Calculated properties

Task: estimate the HSE06 result for the point defect Hᵢ in Ag₂CaSe₄Si in I222.
Answer: (0/−) level relative to the valence band maximum 0.02 eV and (0/−) level's depth below the conduction band minimum 0.78 eV

Task: estimate the r2SCAN with HSE06 band edges result for the point defect Pdᵢ in monoclinic Ga₂O₃ (remark: further charges may be stable).
Answer: (4+/2+) level relative to the valence band maximum 1.26 eV, (4+/2+) level's depth below the conduction band minimum 2.92 eV, (2+/+) level relative to the valence band maximum 2.08 eV, (2+/+) level's depth below the conduction band minimum 2.10 eV, (+/0) level relative to the valence band maximum 2.69 eV and (+/0) level's depth below the conduction band minimum 1.49 eV

Task: estimate the HSE06 result for Ru on C's site in 4H-SiC in P63mc (site 2a at 0 0 0.19).
Answer: (−/2−) level relative to the valence band maximum 2.92 eV and (−/2−) level's depth below the conduction band minimum 0.23 eV

Task: estimate the HSE06 result for S on Mo's site in MoSeS in P-3m1.
Answer: (0/−) level relative to the valence band maximum 0.77 eV and (0/−) level's depth below the conduction band minimum 0.49 eV

Q: What does r2SCAN with HSE06 band edges give for the point defect V(Ba) in Ba₂N₈Si₅ in Pmn2₁ (site 2a: 0 0.12 0) (remark: further charges may be stable)?
A: The (2+/−) level relative to the valence band maximum is 0.35 eV, the (2+/−) level's depth below the conduction band minimum is 3.78 eV, the (−/2−) level relative to the valence band maximum is 1.20 eV and the (−/2−) level's depth below the conduction band minimum is 2.93 eV.

Task: estimate the HSE06 result for vanadium replacing Zn in F₂O₃WZn in Cmcm.
Answer: (3+/2+) level relative to the valence band maximum 1.14 eV, (3+/2+) level's depth below the conduction band minimum 3.90 eV, (2+/+) level relative to the valence band maximum 2.30 eV, (2+/+) level's depth below the conduction band minimum 2.74 eV, (+/0) level relative to the valence band maximum 4.09 eV and (+/0) level's depth below the conduction band minimum 0.95 eV

Q: What does r2SCAN with HSE06 band edges give for the point defect La(Zn) in AlLa₃S₇Zn in P6₃?
A: The (+/0) level relative to the valence band maximum is 2.67 eV, the (+/0) level's depth below the conduction band minimum is 0.64 eV, the (0/−) level relative to the valence band maximum is 2.74 eV, the (0/−) level's depth below the conduction band minimum is 0.57 eV, the (−/2−) level relative to the valence band maximum is 3.28 eV and the (−/2−) level's depth below the conduction band minimum is 0.03 eV.

Task: estimate the DD-RSH-CAM result for the point defect N(S) in AgLa₃S₇Si in P6₃ (6c lattice site at (0.12, 0.59, 0.77) in reduced coordinates).
Answer: (+/−) level relative to the valence band maximum 1.21 eV and (+/−) level's depth below the conduction band minimum 1.88 eV

Q: What does r2SCAN+rVV10 with HSE06 band edges give for the point defect S(P) in AuK₅P₂ in P6₃/mmc?
A: The (+/0) level relative to the valence band maximum is 1.19 eV and the (+/0) level's depth below the conduction band minimum is 0.04 eV.

Task: estimate the r2SCAN with HSE06 band edges result for the point defect v(V) in brannerite-type CdO₆V₂.
Answer: (+/0) level relative to the valence band maximum 0.88 eV, (+/0) level's depth below the conduction band minimum 2.81 eV, (0/−) level relative to the valence band maximum 1.31 eV, (0/−) level's depth below the conduction band minimum 2.37 eV, (−/2−) level relative to the valence band maximum 2.45 eV and (−/2−) level's depth below the conduction band minimum 1.24 eV

Task: estimate the HSE06 result for N(O)–Zr(Sc) in cubic O₃Sc₂ in Ia3̄.
Answer: (3+/2+) level relative to the valence band maximum 1.42 eV, (3+/2+) level's depth below the conduction band minimum 4.27 eV, (2+/+) level relative to the valence band maximum 1.57 eV, (2+/+) level's depth below the conduction band minimum 4.12 eV, (+/0) level relative to the valence band maximum 1.64 eV and (+/0) level's depth below the conduction band minimum 4.05 eV

Task: estimate the r2SCAN with HSE06 band edges result for the point defect Ba(K) in KO₁₃P₄Ta in P2₁2₁2₁ (remark: further charges may be stable).
Answer: (+/0) level relative to the valence band maximum 4.09 eV and (+/0) level's depth below the conduction band minimum 1.35 eV

Task: estimate the DD-RSH-CAM result for Mg on In's site in zinc-blende InAs in F-43m.
Answer: (0/−) level relative to the valence band maximum 0.02 eV and (0/−) level's depth below the conduction band minimum 0.45 eV

Q: What does r²SCAN give for the point defect Oᵢ in amorphous Al₀.₄O₀.₆ (site-averaged) (remark: the same calculation in HSE06 failed its lab check; a learned potential made the glass)?
A: The (+/0) level relative to the valence band maximum is -0.09 eV, the (0/−) level relative to the valence band maximum is 1.11 eV, the (−/2−) level relative to the valence band maximum is 1.00 eV and the (0/2−) level relative to the valence band maximum is 1.06 eV.

Task: estimate the DD-RSH-CAM result for the point defect Mg(La) in LaO₉V₃ in P2₁/m.
Answer: (+/−) level relative to the valence band maximum 2.15 eV and (+/−) level's depth below the conduction band minimum 3.52 eV

Task: estimate the HSE06 result for the point defect F(O) in La₆MoO₁₂ in R3̄ (site (0.04, 0.18, 0.89), multiplicity 18, Wyckoff letter f) (remark: further charges may be stable).
Answer: (+/0) level relative to the valence band maximum 2.90 eV and (+/0) level's depth below the conduction band minimum 0.82 eV

Q: What does r2SCAN with HSE06 band edges give for the point defect F(S) in AgBaFS in P4/nmm (remark: further charges may be stable)?
A: The (+/−) level relative to the valence band maximum is 1.43 eV and the (+/−) level's depth below the conduction band minimum is 1.09 eV.

Q: What does r²SCAN give for Ca on Zr's site next to Ti on Zr's site in monoclinic ZrO2 in P21/c (remark: the host may rearrange around Ca_Zr–Ti_Zr(0))?
A: The (0/2−) level relative to the valence band maximum is 0.60 eV.

Task: estimate the r2SCAN with HSE06 band edges result for the point defect V(Mg) in double perovskite La₂MgO₆Pt (remark: further charges may be stable).
Answer: (−/2−) level relative to the valence band maximum 0.70 eV and (−/2−) level's depth below the conduction band minimum 3.20 eV

Q: What does DD-RSH-CAM give for interstitial Ca in Ca2MgAs2 in Cmc21?
A: The (2+/+) level relative to the valence band maximum is 1.96 eV and the (2+/+) level's depth below the conduction band minimum is 0.13 eV.

Q: What does HSE06 give for F on O's site in Cd2P6O17 in P21/c (site 4e at 0.27 0.01 0.34) (remark: By its imaginary polar vibration the perfect crystal would distort at 0 K, and these numbers are for the undistorted form)?
A: The (+/−) level relative to the valence band maximum is 4.28 eV and the (+/−) level's depth below the conduction band minimum is 2.17 eV.

Q: What does HSE06 give for the point defect Na(As) in AsNa₃S₃ in P2₁3?
A: The (2+/0) level relative to the valence band maximum is 1.15 eV, the (2+/0) level's depth below the conduction band minimum is 2.28 eV, the (0/2−) level relative to the valence band maximum is 1.78 eV and the (0/2−) level's depth below the conduction band minimum is 1.65 eV.

Q: What does HSE06 give for the point defect Oᵢ in BaO₉TeW₂ in P2₁?
A: The (+/0) level relative to the valence band maximum is 1.32 eV, the (+/0) level's depth below the conduction band minimum is 3.29 eV, the (0/2−) level relative to the valence band maximum is 2.83 eV and the (0/2−) level's depth below the conduction band minimum is 1.78 eV.

Q: What does HSE06 give for Li on Ca's site in CaMgP2O7 in P-1 (remark: further charges may be stable)?
A: The (0/−) level relative to the valence band maximum is 0.78 eV and the (0/−) level's depth below the conduction band minimum is 6.44 eV.